First-principles data

Q: What does HSE06 + SOC give for mobile holes (h⁺) in NaCuTe [P4/nmm]?
A: The highest power factor over relaxation time (300 K) is 6.8 ×10¹⁰ W/(m K² s), the highest power factor over relaxation time (600 K) is 23 ×10¹⁰ W/(m K² s) and the highest power factor over relaxation time (900 K) is 42 ×10¹⁰ W/(m K² s).

Q: What does r2SCAN + SOC give for electrons in CuCo4GaS8 [F-43m] (remark: The undoped crystal's own electrons and holes change the coefficient by 10 μV/K or more up to 10¹⁸ per cm³ at 600 K and up to 10¹⁹ at 900 K, and the second set's often at heavier doping and lower temperature too. Those values hang on the gap, and on giving electrons and holes the same relaxation time. r2SCAN usually makes a gap too narrow. HSE06 gives these bands a gap of 1.56 eV)?
A: The highest power factor over relaxation time (300 K) is 35 ×10¹⁰ W/(m K² s), the highest power factor over relaxation time (600 K) is 82 ×10¹⁰ W/(m K² s) and the highest power factor over relaxation time (900 K) is 110 ×10¹⁰ W/(m K² s).

Task: estimate the r2SCAN + SOC result for mobile holes (h⁺) in ZrTe5 [Cm] (remark: The undoped crystal's own electrons and holes change the coefficient by 10 μV/K or more up to 10¹⁸ per cm³ at 300 K, up to 10¹⁹ at 600 K and up to 10²⁰ at 900 K, and the second set's often at heavier doping and lower temperature too. Those values hang on the gap, and on giving electrons and holes the same relaxation time. r2SCAN usually makes a gap too narrow. HSE06 gives these bands a gap of 0.29 eV).
Answer: highest power factor over relaxation time (300 K) 9.7 ×10¹⁰ W/(m K² s), highest power factor over relaxation time (600 K) 21 ×10¹⁰ W/(m K² s) and highest power factor over relaxation time (900 K) 30 ×10¹⁰ W/(m K² s)

Task: estimate the r2SCAN + SOC result for electron carriers in HfSe3 [P2_1/m] (remark: The undoped crystal's own electrons and holes change the coefficient by 10 μV/K or more up to 10¹⁹ per cm³ at 600 K and up to 10²⁰ at 900 K, and the second set's often at heavier doping and lower temperature too. Those values hang on the gap, and on giving electrons and holes the same relaxation time. r2SCAN usually makes a gap too narrow. HSE06 gives these bands a gap of 0.79 eV).
Answer: highest power factor over relaxation time (300 K) 29 ×10¹⁰ W/(m K² s), highest power factor over relaxation time (600 K) 69 ×10¹⁰ W/(m K² s) and highest power factor over relaxation time (900 K) 120 ×10¹⁰ W/(m K² s)